Q: What does r²SCAN give for Ru₂CuNi [Pmm2, orthorhombic]?
A: The unit cell volume (Z = 1) is 49.58 Å³.

Q: What does r²SCAN+rVV10 give for Nb₂OTe₂ [P-1, triclinic]?
A: The unit cell volume is 1811 Å³ and the number of atoms in the cell is 80.